First-principles data

Crystal & Space group & System & Method & Remark & Result \\
\hline
chromatite (CaCrO$_{4}$) & - & La$_{\mathrm{Ca}}$ & r²SCAN with HSE06 band edges & further charges may be stable; Its formation energy is below zero at every Fermi level, so either the crystal takes up this defect in bulk, or a competing phase that would limit it isn't listed & (0/+) donor level above the valence band 2.63 eV; (0/+) donor level below the conduction band 1.07 eV \\
non-crystalline ZrO$_{2}$ & - & Ag$_{\mathrm{i}}$, site-averaged & HSE06 hybrid DFT & this method failed its lab check; a learned potential made the glass & (+/2+) double donor level above the valence band 0.97 eV; (+/2+) double donor level below the conduction band 4.24 eV; (0/+) donor level above the valence band 4.31 eV; (0/+) donor level below the conduction band 0.90 eV \\
2H-SnS$_{2}$ & P$\bar{3}$m1 & V$_{\mathrm{S}}$ & HSE06 hybrid DFT & further charges may be stable & (0/2+) transition level above the valence band 1.32 eV; (0/2+) transition level below the conduction band 1.00 eV \\
TiSi2-type RuAl$_{2}$ & - & Ge$_{\mathrm{Al}}$ & HSE06 hybrid DFT & - & (0/+) donor level above the valence band 0.58 eV; (0/+) donor level below the conduction band 0.01 eV \\
Sr$_{3}$Al$_{2}$As$_{4}$ & C2/c & Se$_{\mathrm{As}}$, Wyckoff position 8f (0.16, 0.08, 0.57) & HSE06 hybrid DFT & - & (0/+) donor level above the valence band 1.74 eV; (0/+) donor level below the conduction band 0.04 eV \\
rhombohedral Sb$_{2}$Te$_{3}$ & - & Sb$_{\mathrm{i}}$ & HSE06 hybrid DFT & - & (-/3+) transition level above the valence band 0.25 eV; (-/3+) transition level below the conduction band 0.19 eV \\
In2O(PO4) & P-1 & P vacancy & r²SCAN with HSE06 band edges & - & (+/2+) double donor level above the valence band 0.26 eV; (+/2+) double donor level below the conduction band 3.09 eV; (0/+) donor level above the valence band 1.13 eV; (0/+) donor level below the conduction band 2.22 eV \\
AgMgGaSe$_{3}$ & Cm & Al$_{\mathrm{Mg}}$ & HSE06 hybrid DFT & - & (0/+) donor level above the valence band 1.27 eV; (0/+) donor level below the conduction band 0.03 eV \\
LaPS & Pnma & Cl$_{\mathrm{S}}$, 4c site (0.01, 0.25, 0.31) & HSE06 hybrid DFT & - & (0/+) donor level above the valence band 0.72 eV; (0/+) donor level below the conduction band 0.02 eV \\
Cu2Ga2SeS3 & C2 & interstitial H & r²SCAN with HSE06 band edges & further charges may be stable & (-/+) transition level above the valence band 1.16 eV; (-/+) transition level below the conduction band 0.77 eV \\
AlF3 & P4/nmm & interstitial H & r²SCAN with HSE06 band edges & - & (-/+) transition level above the valence band 6.81 eV; (-/+) transition level below the conduction band 3.22 eV \\
CdAlAsSe & R3m & V$_{\mathrm{As}}$ & r²SCAN+rVV10 with HSE06 band edges & further charges may be stable & (+/3+) transition level above the valence band 0.35 eV; (+/3+) transition level below the conduction band 1.66 eV; (0/+) donor level above the valence band 1.13 eV; (0/+) donor level below the conduction band 0.88 eV; (-/0) acceptor level above the valence band 1.46 eV; (-/0) acceptor level below the conduction band 0.55 eV \\
Al4SbAs3 & P-43m & Sb vacancy & r²SCAN+rVV10 with HSE06 band edges & further charges may be stable & (-/+) transition level above the valence band 0.94 eV; (-/+) transition level below the conduction band 0.42 eV \\
BaPt$_{2}$S$_{3}$ & P4$_{1}$2$_{1}$2 & vanadium on the Pt site & HSE06 hybrid DFT & - & (0/+) donor level above the valence band 0.46 eV; (0/+) donor level below the conduction band 1.61 eV; (-/0) acceptor level above the valence band 2.05 eV; (-/0) acceptor level below the conduction band 0.02 eV \\
HfZrO$_{4}$ & Pc & (Ti$_{\mathrm{Hf}}$–La$_{\mathrm{Hf}}$) defect complex, atomically ordered alloy & r2SCAN meta-GGA & the host may rearrange around La_Hf–Ti_Hf(+1); the host may rearrange around La_Hf–Ti_Hf(+2) & (+/2+) double donor level above the valence band -0.44 eV \\
beta-Ga$_{2}$Se$_{3}$ & - & F$_{\mathrm{Se}}$, 4a position with (x, y, z) = (0.13, 0.41, 0.36) & DD-RSH-CAM & - & (-/+) transition level above the valence band 1.78 eV; (-/+) transition level below the conduction band 0.74 eV \\